With a calculation of masses (PBEsol's bands fitted to HSE06's, without spin-orbit coupling), we obtain for Ag<sub>2</sub>BaSe<sub>2</sub> [P-3m1] (carriers: electrons) a smallest HSE06-calculated vertical energy difference between the electron band and the next band near the CB edge of 1.51 eV. With a calculation of masses (PBEsol's bands fitted to HSE06's, without spin-orbit coupling), we obtain for Ca2ThAs2Br2 [R-3m] (carriers: electrons) a smallest HSE06-calculated vertical energy difference between the electron band and the next band near the CB edge of 1.62 eV and a minimum direct CB1–CB2 splitting near the CBM (HSE06, up to 5 eV) of 1.62 eV.